formula	space group	theory	remark	result
TaNi2Ru	Ama2	r2SCAN meta-GGA	-	net moment 0.00 μB/formula unit
CsCrSe2	R-3m	HSE06 hybrid DFT	other calculations of this phase find no net moment	total magnetic moment per formula unit 3.0 μB
MnTe2	P-3m1	BEEF-vdW	-	net moment 3.12 μB/formula unit
RuFe	R-3m	r2SCAN meta-GGA	not the ground state	net magnetic moment 2.72 μB per formula unit
MgWPt6	Fm-3m	r2SCAN meta-GGA	-	magnetic moment 0.00 μB per formula unit
Ba4Pd3P5	R3	r2SCAN meta-GGA	-	total spin moment 0.00 μB per formula unit
Nb7C	I4/mmm	r2SCAN+rVV10	-	net magnetic moment 0.00 μB per formula unit
Cu2Al2SeS3	C2	r2SCAN meta-GGA	-	net magnetic moment 0.00 μB per formula unit
CsCdAs	P63/mmc	r2SCAN+rVV10	-	total spin moment 0.00 μB/formula unit
NpO3	I4/mcm	r2SCAN+U	-	magnetic moment 0.00 μB per formula unit
YbCrO3	Pnma	r2SCAN+U	-	magnetic moment 0.00 μB per formula unit
K2RuBr6	Fm-3m	OFR2	another spin order may be lower	total spin moment per formula unit 2.00 μB